First-principles data

Zn6PdCo (P4/mmm, #123) | r2SCAN | volume 13.3 Å^3/atom
HfI4 (C2/c), Al on Hf's site, in the growth that favours it most | r2SCAN+rVV10 with HSE06 band edges | formation energy at the VBM for charge state +1 2.29 eV | formation energy at the VBM for charge state 0 2.45 eV | formation energy at the VBM for charge state -1 3.33 eV
theta-Al2O3 | LC-ωPBE | calculated largest energy gap near the Fermi level 12.26 eV | calculated HOMO-LUMO gap 12.26 eV [experiment: band gap 7.4 eV (θ)]
SnInBr2Cl (Imm2, #44) | r2SCAN+rVV10 shifted to the HSE06 gap | calculated absorption threshold measured from the band-gap energy 0.01 eV | photon energy at which the direct absorption coefficient reaches 10 μm⁻¹ 2.75 eV | direct optical absorption coefficient α at λ = 589 nm 5.3 per μm | η_max of an ideal 0.5 μm thick solar cell (direct transitions only) 31.9 %